Calculated properties

Compound & Space group & Functional & Result \\
\hline
GaIn2Mg3 & Cmmm & r²SCAN & cell volume 511.4 Å³; number of atoms in the cell 24; volume per atom 21.31 Å³ \\
Pb4Si4C5Ge3 & Pm & PBEsol & cell volume (Z = 1) 290.2 Å³ \\